First-principles data

ZrSnSr2O6 in I4/m / MACE-MPA-0 (machine-learned potential) / cell volume 280.7 Å³ / number of formula units Z 2 / volume per atom 14.04 Å³
CoZr2 in I4/mmm / DFT (LDA) / cell volume (Z = 2) 102.4 Å³
BeSO4 in I-4 / DFT (LDA) / volume of the conventional unit cell (12 atoms) 134.6 Å³ / volume per atom 11.21 Å³
SbTe5 in P2/m / rev-vdW-DF2 / unit cell volume 195.1 Å³ / number of formula units Z 1